Computed values

We ran DFT (r2SCAN) on Ni4Mg9Y11 in Cmmm and found that its yttrium 4d occupation number per atom is 2.4, its occupied Y 4d band center relative to the Fermi level is -1.38 eV, its nickel 3d occupation number per atom is 8.9 and its occupied Ni 3d band center relative to the Fermi level is -1.81 eV.

We ran DFT (r2SCAN) on La4SrSi3O13 in P63 and found that its maximum thickness-shear electromechanical coupling coefficient k² is 0.1 %, its maximum clamped-film piezoelectric constant e31,f is 0.17 C/m² and its maximum energy harvesting figure of merit is 0.24 GPa.